Calculations on rhombohedral Pb3SeSn2Te4 in R-3m with PET-OMat-S (machine-learned potential) yield a cell volume (hexagonal axes) of 1000 Å³, a number of formula units Z of 3 and a volume per atom of 33.35 Å³.